Formula	Space group	Method	Result
cubic Ru₂Sb₂O₇	Fd3̄m	r2SCAN shifted to the HSE06 gap	direct optical absorption coefficient α at λ = 589 nm 71 per μm; theoretical maximum power conversion efficiency of a 0.5 μm thick solar cell from direct absorption 18.1 %
K2PtCl6-type Rb₂MoBr₆	-	r2SCAN+U+rVV10 shifted to the HSE06 gap	direct optical absorption coefficient α at λ = 589 nm 9.1 per μm; theoretical maximum power conversion efficiency of a 0.5 μm thick solar cell from direct absorption 15.9 %
rhombohedral Sc₆AtO₁₂	R3̄	r2SCAN shifted to the HSE06 gap	direct optical absorption coefficient α at λ = 589 nm 0.00 per μm
cubic ordered Hg₀.₂₅Cd₀.₇₅Se	P4̄3m	r2SCAN+rVV10 shifted to the HSE06 gap	direct optical absorption coefficient α at λ = 589 nm 7.9 per μm; theoretical maximum power conversion efficiency of a 0.5 μm thick solar cell from direct absorption 31.1 %
cubic Cs₂AgVBr₆	Fm3̄m	r2SCAN+U+rVV10 shifted to the HSE06 gap	direct optical absorption coefficient α at λ = 589 nm 0.00 per μm; theoretical maximum power conversion efficiency of a 0.5 μm thick solar cell from direct absorption 10.5 %
cubic Er₃Au₃Sb₄	I4̄3d	r2SCAN shifted to the HSE06 gap	direct optical absorption coefficient α at λ = 589 nm 74 per μm; theoretical maximum power conversion efficiency of a 0.5 μm thick solar cell from direct absorption 23.2 %
cubic Fr₂NpI₆	Fm3̄m	r2SCAN+rVV10 shifted to the HSE06 gap	direct optical absorption coefficient α at λ = 589 nm 0.00 per μm; theoretical maximum power conversion efficiency of a 0.5 μm thick solar cell from direct absorption 16.7 %